VNbMoMn (space group P4<sub>2</sub>/mmc, #131)
functional: PBEsol
V/N: 14.0 Å³ per atom